DFT results

Calculations on Cr4MnFe2 (space group #139) with r2SCAN yield a unit-cell volume of 180.3 Å³ and a number of formula units Z of 2.
Calculations on calcium metavanadate (space group #12) with AM05+U yield a unit-cell volume of 280.0 Å³, a number of atoms in the cell of 18 and a volume per atom of 15.55 Å³.
Calculations on LiLa2LuSi2O8F2 (space group #4) with r2SCAN yield a cell volume V of 409.0 Å³, a number of atoms in the cell of 32 and a volume per atom of 12.78 Å³.
Calculations on AuScF4 (space group #166) with PBE yield a unit-cell volume (hexagonal axes, 18 atoms) of 252.8 Å³.
With revPBE0, we obtain for InB3P2Sb2 (space group #5) a volume of the conventional unit cell of 283.6 Å³ and a number of atoms in the cell of 16.
With r2SCAN+rVV10, we obtain for TlScTe2 (space group #166) a cell volume V (hexagonal axes) of 374.9 Å³, a number of atoms in the cell of 12 and a volume per atom of 31.24 Å³.
Calculations on L12 ZrRh3 (space group Pm-3m) with r2SCAN+D3 yield a unit cell volume (Z = 1) of 59.84 Å³.
With HSEsol, we obtain for LiPa3O8 (space group Pm-3m) a conventional cell volume (Z = 1) of 145.7 Å³.